CuMoCo (space group No. 129), using the TiMoCu cell parameters by r2SCAN → lowest optical-branch frequency at the BZ center (negative for an imaginary mode) 79.94 cm^-1
Ga2PN (space group No. 123), (001) biaxial strain, ε = -1.2% by PBEsol → lowest optical-branch frequency at the BZ center (negative for an imaginary mode) -230.2 cm^-1
ThNaKCl6 (space group No. 8) by MACE-MPA-0 (machine-learned potential) → lowest optical-branch frequency at the BZ center (negative for an imaginary mode) 38.59 cm^-1
HfGe (space group No. 63) by MACE-MPA-0 (machine-learned potential) → lowest optical-branch frequency at the BZ center (negative for an imaginary mode) 72.80 cm^-1